Simulation summary

- Cd2SnSiAs4 (I-4), Dy on Cd's site, site 2c at 0 0.5 0.25: r2SCAN+rVV10 with HSE06 band edges (remark: 4f levels left out) charge-state transition level (0/1+) referenced to the VBM 0.91 eV, donor ionization energy (0/1+) 0.00 eV